{"compound": "Zn2(SeO4)(TeO3)", "space_group": "P21", "method": "DFT-r2SCAN", "calculated gap slope with log volume [eV]": -0.72, "calculated least direct gap slope with log volume [eV]": 0.06}